DFT results

r²SCAN gives Mg3NF3 (Pm-3m, no. 221) a mean Bader basin volume (Mg) of 4.7 Å³, a mean Bader basin volume (N) of 18.1 Å³ and a mean Bader basin volume (F) of 14.1 Å³. r²SCAN gives LaIr2Ga2 (P4/nmm, no. 129) an absorption of a small sphere in water (400 to 700 nm) of 14 μm²/μm³ and an absorption of a small sphere in water (700 to 1350 nm) of 4.8 μm²/μm³. r²SCAN+rVV10 shifted to the HSE06 gap gives AgAlSe2 (P-4m2) a calculated onset above band gap of 0.05 eV, an onset of direct absorption at 10 per μm of 3.74 eV, a direct absorption at 589 nm of 2.2 per μm and an efficiency of an ideal solar cell 0.5 μm thick by direct absorption of 23.0 %. r²SCAN gives LaTh2NbO8(111) surface (I-42m, no. 121) a surface energy of 1.1 J/m². PBEsol gives the (010) surface of CaAg3Ga3 (P21/m) (10.9 Å film) (remark: doubtful: the cells may differ in a second way, such as a distortion that only some of them made, so their differences needn't come from the stated change) a surface energy of 0.9 J/m². PBEsol predicts that AgCd2AlSe4(100) surface (I-42m, no. 121) (film thickness 6.0 Å) has a surface energy of 0.6 J/m². r²SCAN gives Pt3Zn2Al (Cmmm) a unscreened plasma energy of free electrons of 7.31 eV, a least unscreened plasma energy over polarisations of 5.99 eV, a lowest plasmon of 18.19 eV, a plasmonic quality −ε1/ε2 at 633 nm of 0.49, a sunlight absorbed by an opaque piece of 35 % and a daylight through a 10 nm film of 38 %. r²SCAN+rVV10 gives NpBr3·6H2O (P2/c, no. 13) an energy above hull of 0.0 meV/atom, a cohesive energy of 3.74 eV/atom, a density of 3.55 g/cm³ and a formation energy with spin-orbit coupling of -1.249 eV/atom. PBEsol+SOC predicts that MgTiRu2 (P4/mmm, no. 123) (in the MgVRu2 lattice) has a calculated band gap of 0.0 eV. DD-r²SCANH with spin-orbit coupling predicts that K3GaTe3 (P21/c, no. 14) has a calculated band gap of 2.9 eV. r²SCAN predicts that TaGaAl2(112) surface (I4/mmm, no. 139) has a work function of 4.4 eV. r²SCAN+rVV10 gives Cs3KAu2As2 (Pm, no. 6) a mean Bader basin volume (Cs) of 37.0 Å³, a mean Bader basin volume (K) of 23.9 Å³, a mean Bader basin volume (Au) of 31.7 Å³ and a mean Bader basin volume (As) of 37.1 Å³. PBEsol predicts that a neutral Si vacancy (next to 3 Mo, 6 Si, 2 Ti and 1 Zr) in ZrTiMo2Si4 (Pmm2) (32-atom cell, from the pure elements) has a formation energy of 3.0 eV. r²SCAN shifted to the HSE06 gap gives NaLiThF6 (P42nm, no. 102) a refractive index at 589 nm (across c) of 1.45 and a refractive index at 589 nm (along c) of 1.47. r²SCAN+rVV10 gives InSe2(11-2) surface (C2/m, no. 12) (2 Se termination above In, from the bulk band edges) a surface ionization energy of 5.7 eV. GW (G0W0 from r²SCAN) predicts that Cu2CdGeSe2S2 (C2, no. 5) has a quasiparticle weight at valence top of 0.69 and a quasiparticle weight at conduction bottom of 0.76.